Compound & Space group & Functional & Remark & Result \\
\hline
ordered In$_{0.6}$Ga$_{0.4}$As$_{0.6}$Sb$_{0.4}$ & R3m, no. 160 & PET-OMat-S+D3(BJ) (machine-learned potential) & - & unit cell volume (hexagonal axes, 30 atoms) 862.6 Å³; volume per atom 28.75 Å³ \\
SnO2 & Cc & DFT (LDA) & - & unit cell volume 492.1 Å³; number of formula units Z 8; volume per atom 20.50 Å³ \\
CeNiCd & P-62m & hybrid DFT (HSE06) & - & unit cell volume (Z = 3) 180.9 Å³ \\
ordered Mg$_{0.5}$Zn$_{0.5}$O & Pmc2$_1$, no. 26 & r2SCAN+D3(BJ) & - & unit cell volume 93.40 Å³; number of atoms in the cell 8 \\
GaIn$_2$Sb$_3$ & Imm2, no. 44 & PET-MAD-S 1.6 (machine-learned potential) & - & unit cell volume 394.4 Å³; number of atoms in the cell 12 \\
BiFLiN & R3m, no. 160 & PET-MAD-S 1.6+D3(BJ) (machine-learned potential) & - & unit cell volume (hexagonal axes, 12 atoms) 170.3 Å³; volume per atom 14.19 Å³ \\
MgZnGe2Te5 & P3m1 & r2SCAN+rVV10 & - & unit cell volume (9 atoms) 251.3 Å³ \\
AsPSr$_3$ & P3m1, no. 156 & hybrid DFT (HSE06) & doubtful: it relaxed to a cell whose proportions differ from the given one's by over 8% & unit cell volume 163.7 Å³; number of atoms in the cell 5 \\
RuSi & R$\bar{3}$m, no. 166 & DFT (LDA) & - & unit cell volume (hexagonal axes) 72.73 Å³; number of atoms in the cell 6 \\
AsHfPr & P4/nmm, no. 129 & r2SCAN+rVV10 & - & unit cell volume 141.6 Å³; number of formula units Z 2 \\
ClKO$_3$S & P$\bar{3}$m1, no. 164 & DFT (r2SCAN) & - & unit cell volume (12 atoms) 242.0 Å³ \\
Ba$_2$CuTe$_3$ & P$\bar{6}$, no. 174 & SevenNet-0 (machine-learned potential) & - & unit cell volume 287.7 Å³; number of formula units Z 1 \\
Li2HfBr6 & P-31m & r2SCAN+D3(BJ) & - & unit cell volume 236.8 Å³; number of atoms in the cell 9 \\
AsO$_6$Tl$_2$V & Pmc2$_1$, no. 26 & DFT (r2SCAN) & - & unit cell volume (Z = 2) 333.6 Å³ \\
Ag$_2$Cu$_3$Rh & P3m1, no. 156 & DFT (r2SCAN) & - & unit cell volume (Z = 1) 83.82 Å³ \\
As$_2$BIn$_2$Sb & I$\bar{4}$m2, no. 119 & DFT-PBEsol & - & unit cell volume 294.2 Å³; number of atoms in the cell 12 \\